Calculated properties

Formula & Space group & Method & Result \\
\hline
GaIrV$_{6}$ & Pm$\bar{3}$ & r²SCAN & formation energy per atom -0.41 eV atom⁻¹ \\
InNbTi$_{2}$ & P4/mmm & r²SCAN+rVV10 & crystal density 6.93 g/cm3; E$_{coh}$ per atom 5.02 eV atom⁻¹; total density of states (TDOS) at E$_{F}$ 0.857 per eV per atom \\